caesium tetrafluoroberyllate (Cs2BeF4) (space group P2_1/c), vacancy on the fluorine sublattice, 4e Wyckoff site, (x, y, z) = (0.03, 0.66, 0.42); DD-RSH-CAM; transition level above valence band (+1/0) 10.24 eV; transition level below conduction band (+1/0) 2.44 eV; transition level above valence band (0/-1) 11.55 eV; transition level below conduction band (0/-1) 1.13 eV
V2Ta2GeSi (space group P4mm); PET-MAD-S 1.6 (machine-learned potential); lowest optical phonon at the zone centre (negative if imaginary) 100.5 cm⁻¹
rhombohedral RbLuSe2(11-20)/tetragonal TeO2(100) junction; r2SCAN+rVV10; work of separation 0.73 J/m²; shortest distance across 2.12 Å; interface dipole -0.02 eV
C7H4Cu2N6 (space group P212121); r2SCAN+rVV10 shifted to the HSE06 gap; refractive index at 589 nm (along a) 1.95; refractive index at 589 nm (along b) 2.10; refractive index at 589 nm (along c) 2.14
Pd6TaHf (space group P6_3/mmc); r²SCAN; quadrupole coupling size (Ta) 1570 MHz; highest NQR line (Ta) 336 MHz
Y3Te2 (space group R-3m); r2SCAN+rVV10; energy of formation -1.21 eV/atom
Au4AgBa (space group F-43m); r²SCAN; mean Bader charge (Ba) 1.32 e; mean Bader charge (Ag) 0.01 e; mean Bader charge (Au) -0.33 e
CdLi2GeO4 (space group I-42m); HSE06; calculated least direct gap 4.14 eV; calculated band gap with spin-orbit coupling 3.97 eV; density 4.73 g/cm³; energy above competing phases 15 meV/atom